First-principles data

## Al0.8Hf0.2OxNy glass (N/(N+O) = 0.08)
r2SCAN results
remark: a learned potential made the glass
static dielectric constant: 10.827

## As11Sb50Se39 glass
r2SCAN results
remark: a learned potential made the glass
static dielectric constant: 40.5

## Ta2O5-TiO2 glass (34.2 mol% Ta2O5, balance TiO2)
r2SCAN results
remark: a learned potential made the glass
static dielectric constant: 23.119

## Al2O3-La2O3-HfO2 glass (16.8 mol% La2O3 and 13.1 mol% HfO2, balance Al2O3)
r2SCAN results
remark: a learned potential made the glass
static dielectric constant: 12.508

## HfO2-Sc2O3-Ta2O5-MgO glass (15.3 mol% Sc2O3, 12.1 mol% Ta2O5 and 10.2 mol% MgO, balance HfO2)
r2SCAN results
remark: a learned potential made the glass
static dielectric constant: 18.541

## B0.43H0.3N0.27 glass (2.489 g/cm3)
r2SCAN results
remark: a learned potential made the glass
static dielectric constant: 7.979

## Al2O3-SiO2-K2O glass (28.9 mol% Al2O3 and 19.3 mol% K2O, balance SiO2)
r2SCAN results
remark: a learned potential made the glass
static dielectric constant: 6.203

## TiO2-GeO2-HfO2-La2O3 glass (32.1 mol% GeO2, 26.9 mol% HfO2 and 3.6 mol% La2O3, balance TiO2)
r2SCAN results
remark: a learned potential made the glass
static dielectric constant: 16.873

## Al0.6Si0.21B0.19OxNy glass (N/(N+O) = 0.12)
r2SCAN results
remark: a learned potential made the glass
static dielectric constant: 6.838

## Ge19S37Te44 glass
r²SCAN+rVV10 results
remark: a learned potential made the glass; the alloy has partly unmixed
static dielectric constant: 23.3

## amorphous Ti85Bi8Si7 oxide
r2SCAN results
remark: a learned potential made the glass
static dielectric constant: 26.952

## amorphous Sn56Zn44 oxide
r2SCAN results
remark: a learned potential made the glass
static dielectric constant: 14.642